Computed values

crystal	symmetry	case	theory	remark	result
SnPbAuI₇	P1	-	HSE06 hybrid DFT	doubtful: it includes the strain energy of another functional's geometry	energy of mixing from Pb2AuI7 and Sn2AuI7 in the P-1 structure -1.490 meV/atom
HgZnSe2	R3m	-	HSE06 hybrid DFT	-	volume 26.2 Å³ per atom
Cd₃BeS₄	I4̄2m	Cd on the S site	r2SCAN with HSE06 band edges	-	emission width at 300 K (hole capture at charge +1) 0.41 eV
Y₃Rh₅Si₂	P4/mbm	-	r2SCAN meta-GGA	-	states at the Fermi level per eV per atom of its element (Y 4d) 0.23; states at the Fermi level per eV per atom of its element (Rh 4d) 0.22; states at the Fermi level per eV per atom of its element (Si 3p) 0.16
Cu₂NiPbO₄	P2/m	on the lattice of Cu2NiSnO4	r2SCAN meta-GGA	-	lowest optical phonon at the zone centre (negative if imaginary) 48.94 cm⁻¹
SrZnO2	Pnma	-	r2SCAN meta-GGA	-	specific heat at 300 K 0.467 J/(g K)
TeO2	C2/c	Se substituting for Te, 1 in 8	optB88-vdW	doubtful: it includes the strain energy of another functional's geometry	substitution energy 1.36 eV
Au₄InSb	Cm	-	r2SCAN meta-GGA	-	shear modulus 7.1 GPa; Young's modulus 20.7 GPa; Poisson ratio 0.46; density 12.8 g/cm³; hydrostatic bulk modulus 78.4 GPa; universal anisotropy index 6.4